Computed values

Crystal & Symmetry & Method & Result \\
\hline
Hf2Ti2CN3 & P-3m1 & PBEsol & unit cell volume (Z = 1) 84.83 Å³ \\
Mn5RhPd2 & I4/mmm & r2SCAN & unit cell volume (16 atoms) 235.7 Å³ \\
BaSrCd4P4 & C2/m & PBEsol+D3 & cell volume V (20 atoms) 468.8 Å³ \\
KNbMo2Si6N12 & P63/mcm & r2SCAN & unit cell volume (44 atoms) 529.3 Å³ \\
LaBeSi3 & I4mm & r2SCAN & cell volume 175.0 Å³; number of formula units Z 2 \\
NaAgInCl6 & P312 & r²SCAN+rVV10 & volume of the unit cell (Z = 1) 220.4 Å³ \\
Bi2AsS2 & C2/m & vdW-DF-cx & volume of the conventional unit cell 500.4 Å³; number of atoms in the cell 20; volume per atom 25.02 Å³ \\
Cu3Ge & Pm-3m & PET-OMat-S (machine-learned potential) & cell volume 51.15 Å³; number of atoms in the cell 4; volume per atom 12.79 Å³ \\